Y3Pt intermetallic (Pnma, orthorhombic) by GGA-PBEsol → net magnetic moment 0.00 μB per formula unit
VCo2Pt intermetallic (P4/mmm, tetragonal) by r²SCAN → net magnetic moment 0.89 μB per formula unit